Within r2SCAN, CdCO3 (Pnma) is found to have a unit cell volume of 216.0 Å³ and a number of atoms in the cell of 20.
Within r2SCAN, Pd3NiCuSe4 (P21, no. 4) is found to have a unit cell volume of 327.4 Å³ and a number of formula units Z of 2.
tetragonal yttrium niobate (I41/a, no. 88) was studied in r2SCAN-L, where its unit cell volume (Z = 4) equals 296.9 Å³.
Within r2SCAN, In2Sc (Cmmm, no. 65) is found to have a unit cell volume (12 atoms) of 270.8 Å³ and a volume per atom of 22.57 Å³.
InV2 (I4/mmm, no. 139) was studied in vdW-DF-cx, where its unit cell volume (6 atoms) equals 94.96 Å³.
Sr2SnO2SeS (Cm) was studied in PBEsol, where its unit cell volume equals 284.4 Å³ and its number of atoms in the cell equals 14.
Within r2SCAN, MnBaPoO6 (P312, no. 149) is found to have a unit cell volume (Z = 1) of 139.0 Å³.
TlCs2Br5 (Pnma, no. 62) was studied in r2SCAN+rVV10, where its unit cell volume (64 atoms) equals 2392 Å³.